First-principles data

[r2SCAN+U] SrCoRuO6 (10-11) (P312, #149), terminated by 2 O over Ru and, on the other side, terminated by 2 O over Co: mean surface energy = 0.67 J/m², mean tensile surface stress averaged over directions = 0.8 N/m
[r2SCAN meta-GGA] MgWRu2 (111) (Fm-3m, #225), terminated by Mg over Ru and, on the other side, terminated by Ru over W: mean surface energy = 2.96 J/m², mean tensile surface stress averaged over directions = 4.4 N/m